[PBEsol+DMFT] TaNbCo10 (C2/m, no. 12): γ = 113.16 mJ/(mol K²)